First-principles data

zinc-blende ZnS in F-43m; LAK; cell volume: 163.4 Å³; number of atoms in the cell: 8
BaPb2SnTe4 in P2/m; r²SCAN; cell volume: 293.3 Å³; number of formula units Z: 1
Y2Al3Si2 in C2/m; HSE; cell volume: 265.9 Å³; number of atoms in the cell: 14
Ta₃V₂Si₃C in No. 193; r²SCAN; cell volume: 239.8 Å³; number of atoms in the cell: 18
Mo₂RhNi in No. 123; r²SCAN; cell volume (Z = 1): 55.09 Å³; volume per atom: 13.77 Å³
KIr₂Ge₂ in No. 139; r²SCAN; cell volume: 197.4 Å³; number of atoms in the cell: 10
TaTi₃P₄ in No. 5; PET-OMat-S (machine-learned potential); cell volume: 249.9 Å³; number of atoms in the cell: 16
zinc-blende GaN in F-43m; r²SCAN; cell volume (8 atoms): 90.99 Å³
Ti2NbPt in Fm-3m; r²SCAN; cell volume: 254.0 Å³; number of atoms in the cell: 16; volume per atom: 15.87 Å³
cesium strontium iodide (CsSrI₃) in No. 148; r2SCAN+rVV10; cell volume (hexagonal axes): 1562 Å³; number of atoms in the cell: 30
CsMo₃O₈ in No. 164; r2SCAN+U; cell volume: 237.7 Å³; number of atoms in the cell: 12; volume per atom: 19.81 Å³
In5P4Sb in I-4m2; GGA-PBEsol; cell volume: 541.3 Å³; number of formula units Z: 2
beta-tin; LAK; cell volume (4 atoms): 120.0 Å³
Mg₇In₃Si in No. 187; r²SCAN; cell volume: 246.5 Å³; number of formula units Z: 1
Cd₂GeSn₃Se₆ in No. 12; PET-OMAD-S (machine-learned potential); cell volume: 578.3 Å³; number of formula units Z: 2
L12 TiZn₃ in No. 221; r²SCAN; cell volume: 58.32 Å³; number of formula units Z: 1